Simulation summary

crystal & symmetry & functional & result \\
\hline
zinc-blende Si$_{0.5}$Ge$_{0.5}$ & - & LC-ωPBE & unit cell volume 162.9 Å³; number of atoms in the cell 8 \\
NaMnCrCl6 & P-31c & PBE & volume of the unit cell 398.0 Å³; number of formula units Z 2 \\
rhombohedral Fe$_{8}$Mn & No. 148 & r2SCAN & unit cell volume (hexagonal axes) 327.0 Å³; number of atoms in the cell 27 \\
tetragonal Ni$_{3}$PtMo$_{4}$ & No. 123 & PET-OMat-S (machine-learned potential) & cell volume V 109.7 Å³; number of atoms in the cell 8 \\
rocksaline MoMgN$_{2}$ & - & LDA & unit cell volume (Z = 2) 74.85 Å³ \\
antiperovskite SnSr$_{3}$O & - & PBE & volume of the conventional unit cell 139.0 Å³; number of atoms in the cell 5 \\
zinc-blende ZnTe & - & rev-vdW-DF2 & unit cell volume 236.2 Å³; number of formula units Z 4 \\
Ra2AcTaO6 & R3 & HSE06 & conventional cell volume (hexagonal axes, 30 atoms) 553.5 Å³; volume per atom 18.45 Å³ \\
orthorhombic Y$_{2}$Ba$_{2}$SbAs & No. 63 & PBEsol & unit cell volume 771.9 Å³; number of formula units Z 4 \\
monoclinic Ca$_{2}$Si$_{2}$AsP$_{2}$Cl$_{3}$ & No. 8 & PBEsol & volume of the unit cell 478.9 Å³; number of atoms in the cell 20 \\
CsCl-type NiZr & - & PBE & cell volume (2 atoms) 32.97 Å³ \\
ZrNbVN3 & Imm2 & MACE-MPA-0 (machine-learned potential) & cell volume V 129.8 Å³; number of formula units Z 2 \\